Simulation summary

Ba6SSe3Te2 in C2/m / r2SCAN / unit cell volume (24 atoms) 923.9 Å³
La2O in No. 123 / r2SCAN / volume of the unit cell 69.24 Å³ / number of atoms in the cell 3
In5P2N2Sb in Cm / r2SCAN / unit cell volume 450.8 Å³ / number of formula units Z 2 / volume per atom 22.54 Å³
HgRb2F4 in No. 139 / r2SCAN / cell volume V (Z = 2) 289.0 Å³
In2TaTi in No. 123 / HISS / unit cell volume (Z = 1) 75.69 Å³
gamma-AlTi in No. 123 / PET-OMat-S (machine-learned potential) / unit cell volume (Z = 1) 32.47 Å³
Cu2SiTe3 in No. 8 / optPBE-vdW / volume of the unit cell (Z = 2) 327.5 Å³
Mo5W7 in No. 65 / r2SCAN / unit cell volume (24 atoms) 379.2 Å³
In3GaPSb3 in Pmm2 / PBEsol / unit-cell volume 245.0 Å³ / number of formula units Z 1
Tl2NaKCl8 in No. 82 / MACE-MPA-0 (machine-learned potential) / cell volume 749.3 Å³ / number of formula units Z 2
LuGeNO2 in No. 74 / PBEsol / volume of the conventional unit cell (20 atoms) 210.9 Å³ / volume per atom 10.55 Å³
MnSnF4 in C2/c / PBE+U / unit cell volume (48 atoms) 857.8 Å³
Zr3HfN4 in No. 65 / PET-MAD-S 1.6 (machine-learned potential) / unit-cell volume 192.5 Å³ / number of formula units Z 2
Y6CuAuAl4 in I4/mmm / r2SCAN+rVV10 / cell volume 549.2 Å³ / number of atoms in the cell 24
InTlF2 in No. 38 / PET-MAD-S 1.6 (machine-learned potential) / unit cell volume 168.2 Å³ / number of atoms in the cell 8
SnInSe3 in No. 162 / r2SCAN+rVV10 / conventional cell volume 277.9 Å³ / number of atoms in the cell 10